Calculations on BaB₆ (barium hexaboride) in Pm3̄m with r2SCAN yield a polycrystalline longitudinal sound velocity of 8.804 km s⁻¹, a transverse sound velocity vt of the polycrystalline aggregate of 5.670 km s⁻¹ and a ΘD (elastic) of 830.6 K. Experimentally, it has a Debye temperature of 824 K.
With PBEsol, we obtain for TaW3Nb2 in Cmm2 a polycrystalline longitudinal sound velocity of 4.920 km s⁻¹, a transverse sound velocity vt of the polycrystalline aggregate of 2.477 km s⁻¹ and a ΘD (elastic) of 324.6 K.
With vdW-DF, we obtain for LiYAuAl in F-43m a polycrystalline longitudinal sound velocity of 4.273 km s⁻¹, a transverse sound velocity vt of the polycrystalline aggregate of 2.261 km s⁻¹ and a ΘD (elastic) of 280.4 K.
With PET-OMAD-S (machine-learned potential), we obtain for Ga₂Pd in Fm3̄m a polycrystalline longitudinal sound velocity of 4.067 km s⁻¹, a transverse sound velocity vt of the polycrystalline aggregate of 1.568 km s⁻¹ and a ΘD (elastic) of 205.4 K.
With LDA, we obtain for Co2MnPd in P4/nmm a polycrystalline longitudinal sound velocity of 5.790 km s⁻¹, a transverse sound velocity vt of the polycrystalline aggregate of 2.883 km s⁻¹ and a ΘD (elastic) of 428.6 K.
Calculations on MgCdZn4Se2Te4 in C222 with HSE12 yield a polycrystalline longitudinal sound velocity of 3.853 km s⁻¹, a transverse sound velocity vt of the polycrystalline aggregate of 2.008 km s⁻¹ and a ΘD (elastic) of 218.9 K.
Calculations on SnCu₂Zr in Fm3̄m with PET-MAD-S 1.6 (machine-learned potential) yield a polycrystalline longitudinal sound velocity of 4.255 km s⁻¹, a transverse sound velocity vt of the polycrystalline aggregate of 1.747 km s⁻¹ and a ΘD (elastic) of 231.5 K.